Simulation summary

According to PET-MAD-S 1.6+D3(BJ) (machine-learned potential), In5GaP6 (P-4m2) has a volume of the conventional unit cell (Z = 1) of 292.8 Å³.
At the r2SCAN level, Au2La (Cmmm) shows a cell volume (Z = 2) of 145.4 Å³.
At the PBEsol level, As2BeCdP2Sr4 (Pm) shows a volume of the conventional unit cell (10 atoms) of 270.1 Å³.
At the MACE-MPA-0 (machine-learned potential) level, Al5CuNi4 (P4/mmm) shows a cell volume V of 121.8 Å³ and a number of formula units Z of 1.
According to r²SCAN+rVV10, Te2Y (C2/m) has a unit cell volume of 358.2 Å³, a number of formula units Z of 4 and a volume per atom of 29.85 Å³.
At the PBEsol level, FeLiO6Zr2 (R3) shows a volume of the conventional unit cell (hexagonal axes) of 341.1 Å³, a number of formula units Z of 3 and a volume per atom of 11.37 Å³.
At the r2SCAN level, ZnIn6Al2GeN10 (P1) shows a volume of the unit cell of 271.0 Å³ and a number of formula units Z of 1.
According to r2SCAN, Pb10ZnCr6Si2O32F2 (P-1) has a unit cell volume (53 atoms) of 788.1 Å³.